First-principles data

Formula; Symmetry; Method; Remark; Result
stibioclaudetite (SbAsO3); -; r2SCAN+D4; -; "unit cell volume 322.0 Å³; number of atoms in the cell 20"
P; P4_2/mnm, No. 136; r2SCAN+D3(BJ); doubtful; cell volume V (4 atoms) 73.07 Å³
YB4; P4/mbm, No. 127; PBE; -; "cell volume 203.0 Å³; number of atoms in the cell 20"
BiAgBa; P6_3/mmc, No. 194; PBE; -; "cell volume V 204.9 Å³; number of atoms in the cell 6; volume per atom 34.15 Å³"
Ag4GeO5; I4, No. 79; r2SCAN; -; "volume of the conventional unit cell 259.4 Å³; number of formula units Z 2"
InAlPBi; P2221; r2SCAN; -; "volume of the unit cell 227.7 Å³; number of atoms in the cell 8"
Chevrel-phase AgMo6S8; -; LDA; -; "unit-cell volume (hexagonal axes) 776.0 Å³; number of atoms in the cell 45"
GaTl2ScSe4; P2/m, No. 10; PBEsol; -; "unit cell volume (Z = 1) 197.0 Å³; volume per atom 24.62 Å³"
Ni4Co5WMo2; Pmm2, No. 25; PBEsol; -; unit cell volume (12 atoms) 135.5 Å³
Au5LuY2; Amm2, No. 38; r2SCAN; -; "volume of the conventional unit cell (16 atoms) 348.3 Å³; volume per atom 21.77 Å³"
TaHf3N4; P-6m2, No. 187; PBEsol; -; "volume of the conventional unit cell 89.11 Å³; number of formula units Z 1"
RuSiAsP; Pnma, No. 62; r2SCAN; -; "unit cell volume 263.2 Å³; number of formula units Z 4; volume per atom 16.45 Å³"
TiZrCa2O6; Amm2, No. 38; SevenNet-l3i5+D3(BJ) (machine-learned potential); -; unit cell volume (20 atoms) 265.7 Å³
Ga2AgNaTe4; I-42m, No. 121; r2SCAN; -; conventional cell volume (16 atoms) 515.2 Å³
1T-TaS2; -; PBE+D3(BJ); -; "unit cell volume 55.48 Å³; number of formula units Z 1"
Al4TeSe2S; P3m1; LDA; -; "unit cell volume 196.1 Å³; number of formula units Z 1"
In2Si2O7; P2_1/c, No. 14; r2SCAN+D3(BJ); -; "volume of the unit cell (Z = 2) 259.2 Å³; volume per atom 11.78 Å³"
Al3RhRu2; Cmmm, No. 65; SevenNet-l3i5 (machine-learned potential); -; "unit-cell volume 161.4 Å³; number of formula units Z 2; volume per atom 13.45 Å³"
Lu2Mn3NiSi4; C222; MACE-MPA-0 (machine-learned potential); -; "unit cell volume 303.1 Å³; number of atoms in the cell 20"
Sn2SrS4; Pnma, No. 62; r2SCAN+rVV10; -; cell volume V (Z = 4) 816.5 Å³
ZnSrH2F2; Cmmm, No. 65; PET-MAD-S 1.6+D3(BJ) (machine-learned potential); -; "volume of the unit cell 173.2 Å³; number of atoms in the cell 12; volume per atom 14.43 Å³"
MgS; P6_3mc, No. 186; MACE-MPA-0 (machine-learned potential); -; "volume of the unit cell 278.6 Å³; number of atoms in the cell 12; volume per atom 23.22 Å³"
Ag2BeI4; I-42m, No. 121; PET-OMAD-S (machine-learned potential); -; unit cell volume (14 atoms) 469.9 Å³
SnAs4Se7; P-3m1; rVV10; -; "cell volume V 297.2 Å³; number of formula units Z 1; volume per atom 24.77 Å³"